Simulation summary

crystal; space group; system; method; mean relative phonon linewidth at 300 K (BTE, r2SCAN+U) [%]; relative contribution of phonon coherences to the lattice thermal conductivity at 300 K (BTE, r2SCAN+U) [%]
triclinic Mn₃Cr(PO₄)₄; No. 1; temperature: 300; Boltzmann equation in r²SCAN+U; 1.72; 6.68